DFT results

Co20CsAs6 in Cmmm was studied in r2SCAN meta-GGA, where its volume of the conventional unit cell (Z = 2) equals 719.8 Å³.